Compound & Symmetry & System & Theory & (S²σ)_max for electron doping along the highest-PF axis (CRTA, τ = 10 fs, T = 600 K) [μW/(cm K²)] & Inertial (conductivity) effective mass at 10²¹ holes/cm³ and 600 K [mₑ] & N$_{v}$*K* (p = 10²¹ cm⁻³, T = 600 K) & Maximum p-type power factor along the best axis at 600 K (τ = 10 fs) [μW/(cm K²)] \\
\hline
SrSnH$_{6}$ & R-3m & temperature: 600, doping: 21 & DFT (r2SCAN) & 7.1 & 1.01 & 8.6 & 151.3 \\